Crystal & Symmetry & Method & Bulk elastic modulus [GPa] \\
\hline
orthorhombic MnRu$_6$Ga$_5$ & Cmmm & DFT-r2SCAN & 224 \\
monoclinic Tm$_2$OS$_2$ & P2$_1$/c & DFT-r2SCAN & 104 \\
monoclinic Sr$_8$PtP$_2$ & C2/m & DFT-r2SCAN & 25 \\
Be2C & Fm-3m & DFT-r2SCAN & 207 \\
triclinic ordered Ge$_{0.0625}$Si$_{0.9375}$ & P1 & DFT-r2SCAN & 95 \\
rhombohedral V$_2$Be$_3$Si & R$\bar{3}$m & DFT-r2SCAN & 186 \\
orthorhombic La$_2$GeSi$_2$ & Cmcm & DFT-r2SCAN & 73 \\
monoclinic HfZr$_2$N & C2 & DFT-PBEsol & 149 \\